DFT results

Compound; Space group; Method; Magnetic moment per atom [μB/atom]
TiNi12; I4/mmm; r²SCAN; 0.47